We ran r2SCAN meta-GGA on cubic LaH$_{3}$ (Fm$\bar{3}$m) and found that its wavenumber of the most intense Raman band is 917 cm⁻¹.
We ran r2SCAN meta-GGA on Bi3W2SbO12 (P1) and found that its wavenumber of the most intense Raman band is 796 cm⁻¹, its area fraction of the most intense Raman line in per cent is 17, its Raman scattering efficiency S of the strongest mode is 730 ×10⁻⁹ per cm per sr, its total Raman scattering efficiency S is 4300 ×10⁻⁹ per cm per sr and its directionally averaged high-frequency permittivity is 5.65.
We ran r2SCAN meta-GGA on Bi4V2O11 (Cm) and found that its wavenumber of the most intense Raman band is 937 cm⁻¹, its area fraction of the most intense Raman line in per cent is 9, its Raman scattering efficiency S of the strongest mode is 240 ×10⁻⁹ per cm per sr, its total Raman scattering efficiency S is 2600 ×10⁻⁹ per cm per sr and its directionally averaged high-frequency permittivity is 5.14.
We ran r2SCAN meta-GGA on TaNbO5 (Pnma) and found that its wavenumber of the most intense Raman band is 712 cm⁻¹, its area fraction of the most intense Raman line in per cent is 15, its Raman scattering efficiency S of the strongest mode is 160 ×10⁻⁹ per cm per sr, its total Raman scattering efficiency S is 1100 ×10⁻⁹ per cm per sr and its directionally averaged high-frequency permittivity is 4.04.
When orthorhombic Na$_{2}$PtS$_{2}$ (Cmc2$_{1}$) is calculated with r2SCAN meta-GGA, the wavenumber of the most intense Raman band is 356 cm⁻¹, the area fraction of the most intense Raman line in per cent is 21, the Raman scattering efficiency S of the strongest mode is 420 ×10⁻⁹ per cm per sr, the total Raman scattering efficiency S is 2000 ×10⁻⁹ per cm per sr and the directionally averaged high-frequency permittivity is 5.69.
We ran r2SCAN meta-GGA on monoclinic Fe$_{2}$AsP$_{3}$ (Pm) and found that its wavenumber of the most intense Raman band is 318 cm⁻¹, its area fraction of the most intense Raman line in per cent is 22, its Raman scattering efficiency S of the strongest mode is 1600 ×10⁻⁹ per cm per sr, its total Raman scattering efficiency S is 7200 ×10⁻⁹ per cm per sr and its directionally averaged high-frequency permittivity is 19.35.
When orthorhombic BaAu$_{2}$GeS$_{4}$ (I222) is calculated with r2SCAN+rVV10 and r2SCAN, the wavenumber of the most intense Raman band is 54 cm⁻¹, the area fraction of the most intense Raman line in per cent is 29, the Raman scattering efficiency S of the strongest mode is 2700 ×10⁻⁹ per cm per sr, the total Raman scattering efficiency S is 9300 ×10⁻⁹ per cm per sr and the directionally averaged high-frequency permittivity is 6.25.
We ran r2SCAN meta-GGA on γ-Zn$_{3}$(PO$_{4}$)$_{2}$ and found that its wavenumber of the most intense Raman band is 949 cm⁻¹, its area fraction of the most intense Raman line in per cent is 21, its Raman scattering efficiency S of the strongest mode is 30 ×10⁻⁹ per cm per sr, its total Raman scattering efficiency S is 140 ×10⁻⁹ per cm per sr and its directionally averaged high-frequency permittivity is 2.82.